Within r²SCAN+rVV10 shifted to the HSE06 gap, AlCuP2Se6 (R3, rhombohedral) is found to have a calculated blueshift of the absorption onset from the bandgap of 0.10 eV, a direct absorption onset at α = 10 μm⁻¹ of 2.94 eV, an α at 589 nm (direct transitions only) of 0.00 per μm and a η_max of an ideal 0.5 μm thick solar cell (direct transitions only) of 14.1 %.
Within r²SCAN shifted to the HSE06 gap, Ca2MnN4Tc (Pmmn, orthorhombic) is found to have a calculated blueshift of the absorption onset from the bandgap of 0.28 eV, a direct absorption onset at α = 10 μm⁻¹ of 1.37 eV, an α at 589 nm (direct transitions only) of 17 per μm and a η_max of an ideal 0.5 μm thick solar cell (direct transitions only) of 23.0 %.
Within r²SCAN+U shifted to the HSE06 gap, CrO5V2 (Cc, monoclinic) is found to have a calculated blueshift of the absorption onset from the bandgap of 0.01 eV, a direct absorption onset at α = 10 μm⁻¹ of 2.12 eV, an α at 589 nm (direct transitions only) of 6.9 per μm and a η_max of an ideal 0.5 μm thick solar cell (direct transitions only) of 26.2 %.
KLaPb2Se4 (P2/m, monoclinic) was studied in r²SCAN+rVV10 shifted to the HSE06 gap, where its calculated blueshift of the absorption onset from the bandgap equals 0.50 eV, its direct absorption onset at α = 10 μm⁻¹ equals 3.01 eV, its α at 589 nm (direct transitions only) equals 0.25 per μm and its η_max of an ideal 0.5 μm thick solar cell (direct transitions only) equals 14.1 %.